[r²SCAN] hexagonal LaCuIn (space group P-62m, No. 189): resistivity rise at 300 K = 0.34 % per K, resistivity at 77 K = 16 μΩ cm, resistivity of 8nm wire along best of three axes at 300 K = 64 μΩ cm, current weighted mean free path at 300 K = 4.1 nm, Drude lifetime at 300 K = 10 fs, electronic thermal conductivity by Wiedemann Franz at 300 K = 9.8 W/(m K)
[r2SCAN+rVV10] trigonal Ca2In2S5 (space group P-3m1, No. 164): mean phonon frequency (Ca) = 195 cm-1, mean phonon frequency (In) = 123 cm-1, mean phonon frequency (S) = 231 cm-1